Computed values

PbSeO4 (space group P21/c) / MACE-MPA-0 (machine-learned potential) / unit cell volume (Z = 4): 385.3 Å³
Sc2ZrIn (space group P4/mmm) / DFT-LDA / conventional cell volume: 85.84 Å³ / number of formula units Z: 1
Sn4S2OSe3Te2 (space group Pm, #6) / r2SCAN+rVV10 / unit cell volume: 306.1 Å³ / number of formula units Z: 1
ClF3 (chlorine trifluoride) (space group Cmc21, #36) / DFT-LDA / cell volume: 205.6 Å³ / number of formula units Z: 4 / volume per atom: 12.85 Å³
AgCo5S8 (space group F-43m) / r2SCAN meta-GGA / cell volume V: 879.8 Å³ / number of atoms in the cell: 56
Pb2ZnTe3 (space group I4/mmm, #139) / DFT (PBE) / unit cell volume: 386.2 Å³ / number of formula units Z: 2 / volume per atom: 32.18 Å³
Al2SbP (space group R-3m, #166) / PET-OMAD-S (machine-learned potential) / cell volume V (hexagonal axes): 229.8 Å³ / number of formula units Z: 3
Rb4CuSi2O7 (space group P-1) / r2SCAN+U / conventional cell volume (14 atoms): 259.1 Å³
ScHfN2 (space group P63/mmc, #194) / GAM / cell volume (Z = 2): 94.48 Å³
ScHf2N (space group Cmmm, #65) / DFT (PBEsol) / volume of the conventional unit cell: 138.3 Å³ / number of formula units Z: 2 / volume per atom: 17.28 Å³
3R-niobium(IV) sulfide (space group R3m, #160) / optB88-vdW / unit cell volume (hexagonal axes): 178.9 Å³ / number of formula units Z: 3
TiPtSi (space group F-43m, #216) / TM / cell volume V: 199.6 Å³ / number of formula units Z: 4
Na2Ti5C3O4 (space group R-3m, #166) / r2SCAN meta-GGA / volume of the unit cell (hexagonal axes, Z = 3): 434.3 Å³
TaRu3 (space group Pm-3m, #221) / MS2 / unit-cell volume: 57.69 Å³ / number of atoms in the cell: 4 / volume per atom: 14.42 Å³
La7Ni3 (space group P63mc, #186) / r2SCAN meta-GGA / cell volume V: 568.8 Å³ / number of formula units Z: 2
Fe5Rh8Si3 (space group Pm-3m, #221) / r2SCAN meta-GGA / conventional cell volume: 208.3 Å³ / number of formula units Z: 1